Compound; Space group; Theory; Remark; Result
Ca12Zn6In; Im-3; r²SCAN; -; cell volume V (Z = 2) 1148 Å³
Br₃AsF₆; P-1; r2SCAN+rVV10; -; cell volume V (20 atoms) 375.2 Å³
VO₂; I4/m; SevenNet-0 (machine-learned potential); doubtful: it relaxed to a cell whose proportions differ from the given one's by over 8%; "cell volume V 302.8 Å³; number of atoms in the cell 24"
Y2Ir6P; R-3m; r²SCAN; -; "cell volume V (hexagonal axes) 929.9 Å³; number of atoms in the cell 54"
AlGeSe₃; P-31m; r2SCAN+rVV10; -; cell volume V (10 atoms) 234.7 Å³
MoVZr; Imma; r²SCAN; -; "cell volume V 208.0 Å³; number of atoms in the cell 12"
Ge₃N₄; P31c; PET-MAD-S 1.6 (machine-learned potential); -; "cell volume V 346.1 Å³; number of formula units Z 4"
Co₅MnP; P4/mmm; HSE06; doubtful; cell volume V (Z = 1) 88.38 Å³
CsMg3ZnPAs2; Pmm2; r²SCAN; -; "cell volume V 202.5 Å³; number of formula units Z 1; volume per atom 25.31 Å³"
BiBaLi; P6₃/mmc; SevenNet-0 (machine-learned potential); -; cell volume V (6 atoms) 202.7 Å³
BiRh₃Hf₃Sb₂; P3m1; r2SCAN+D4; -; cell volume V (Z = 1) 186.5 Å³
Ga₃RhSr₂; P6/mmm; r²SCAN; -; cell volume V (12 atoms) 300.1 Å³
Pt₂BaAs; I-42d; OFR2; -; "cell volume V 433.5 Å³; number of formula units Z 4"
GaZr₂; I4/mcm; PBE0; -; "cell volume V 244.0 Å³; number of formula units Z 4"
SbBAs₂; P-3m1; LDA; -; "cell volume V 148.6 Å³; number of formula units Z 2"
SnIrRuMg; F-43m; r²SCAN; -; "cell volume V (16 atoms) 248.6 Å³; volume per atom 15.54 Å³"